Calculated properties

Rb2Hg3Cl8 in C2/m was studied in r2SCAN+rVV10, where its unit cell volume (Z = 2) equals 808.9 Å³.
Within HSE06, La2Ag3Si in Pmm2, no. 25 is found to have a unit cell volume (6 atoms) of 147.6 Å³.
Ti5WMn6 in Cmmm, no. 65 was studied in r2SCAN, where its unit-cell volume equals 318.7 Å³ and its number of atoms in the cell equals 24.
Within PBE, NbO2 in I41/amd is found to have a volume of the unit cell (12 atoms) of 144.4 Å³.